At the DFT (r2SCAN) level, CdHfSc₄ in P4/mmm shows a phonon-limited in-plane resistivity ρab at 300 K of 69.23 μΩ cm, an e-ph resistivity at 300 K (I ∥ c) of 221.1 μΩ cm, an electron-phonon coupling parameter of 0.670 and an electronic mean free path at T = 300 K of 1.933 nm. According to DFT (r2SCAN), AlYMgGe₂ in P3m1 (remark: doubtful) has a phonon-limited in-plane resistivity ρab at 300 K of 54.75 μΩ cm, an e-ph resistivity at 300 K (I ∥ c) of 87.91 μΩ cm, an electron-phonon coupling parameter of 0.185 and an electronic mean free path at T = 300 K of 17.05 nm. At the DFT (r2SCAN) level, V₃WC₄ in P6̄m2 (at the lattice parameters of WMo₃C₄) (remark: doubtful) shows a phonon-limited in-plane resistivity ρab at 300 K of 107.1 μΩ cm, an e-ph resistivity at 300 K (I ∥ c) of 129.7 μΩ cm, an electron-phonon coupling parameter of 1.475 and an electronic mean free path at T = 300 K of 1.006 nm. According to DFT (r2SCAN), PdMoV₂ in P4/nmm has a phonon-limited in-plane resistivity ρab at 300 K of 18.14 μΩ cm, an e-ph resistivity at 300 K (I ∥ c) of 37.95 μΩ cm, an electron-phonon coupling parameter of 0.436 and an electronic mean free path at T = 300 K of 6.808 nm. According to DFT-PBEsol, Ti₂CN in P6₃/mmc has a phonon-limited in-plane resistivity ρab at 300 K of 25.84 μΩ cm, an e-ph resistivity at 300 K (I ∥ c) of 37.94 μΩ cm, an electron-phonon coupling parameter of 0.554 and an electronic mean free path at T = 300 K of 4.112 nm. According to DFT (r2SCAN), Zr3O in R-3c (on the lattice of Zr3N) (remark: doubtful) has a phonon-limited in-plane resistivity ρab at 300 K of 86.19 μΩ cm, an e-ph resistivity at 300 K (I ∥ c) of 36.55 μΩ cm, an electron-phonon coupling parameter of 0.220 and an electronic mean free path at T = 300 K of 6.108 nm. At the DFT (r2SCAN) level, Ta₃TiC₂Sn₂ in P3m1 shows a phonon-limited in-plane resistivity ρab at 300 K of 14.95 μΩ cm, an e-ph resistivity at 300 K (I ∥ c) of 68.85 μΩ cm, an electron-phonon coupling parameter of 0.465 and an electronic mean free path at T = 300 K of 6.520 nm. At the DFT (r2SCAN) level, Sn₂Nb in I4/mcm shows a phonon-limited in-plane resistivity ρab at 300 K of 45.20 μΩ cm, an e-ph resistivity at 300 K (I ∥ c) of 31.76 μΩ cm, an electron-phonon coupling parameter of 0.991 and an electronic mean free path at T = 300 K of 4.275 nm. At the DFT (r2SCAN) level, LaMg₄Si₃ in P4/mmm shows a phonon-limited in-plane resistivity ρab at 300 K of 41.74 μΩ cm, an e-ph resistivity at 300 K (I ∥ c) of 19.05 μΩ cm, an electron-phonon coupling parameter of 0.268 and an electronic mean free path at T = 300 K of 9.666 nm. According to DFT (r2SCAN), alpha-tungsten monoboride in I4₁/amd has a phonon-limited in-plane resistivity ρab at 300 K of 13.54 μΩ cm, an e-ph resistivity at 300 K (I ∥ c) of 18.66 μΩ cm, an electron-phonon coupling parameter of 0.464 and an electronic mean free path at T = 300 K of 7.623 nm. In experiments on WB (β, orthorhombic Bf CrB-type, Cmcm), the resistivity is 25 μΩ cm. According to DFT (r2SCAN), AlTiLaGe₂ in I4̄m2 (remark: doubtful) has a phonon-limited in-plane resistivity ρab at 300 K of 103.4 μΩ cm, an e-ph resistivity at 300 K (I ∥ c) of 79.33 μΩ cm, an electron-phonon coupling parameter of 0.314 and an electronic mean free path at T = 300 K of 4.327 nm. According to DFT (r2SCAN), Sr₄SbAs in P4/mmm has a phonon-limited in-plane resistivity ρab at 300 K of 33.32 μΩ cm, an e-ph resistivity at 300 K (I ∥ c) of 30.72 μΩ cm, an electron-phonon coupling parameter of 0.224 and an electronic mean free path at T = 300 K of 9.173 nm. According to DFT-PBEsol, Ni₃Ge in P6₃/mmc has a phonon-limited in-plane resistivity ρab at 300 K of 21.20 μΩ cm, an e-ph resistivity at 300 K (I ∥ c) of 6.737 μΩ cm, an electron-phonon coupling parameter of 0.193 and an electronic mean free path at T = 300 K of 10.57 nm. According to DFT (r2SCAN), BaSrAu2 in P4/mmm has a phonon-limited in-plane resistivity ρab at 300 K of 21.94 μΩ cm, an e-ph resistivity at 300 K (I ∥ c) of 22.76 μΩ cm, an electron-phonon coupling parameter of 0.425 and an electronic mean free path at T = 300 K of 6.647 nm. At the DFT-PBEsol level, Ag4Sc in I4/m shows a phonon-limited in-plane resistivity ρab at 300 K of 9.207 μΩ cm, an e-ph resistivity at 300 K (I ∥ c) of 8.269 μΩ cm, an electron-phonon coupling parameter of 0.143 and an electronic mean free path at T = 300 K of 19.36 nm.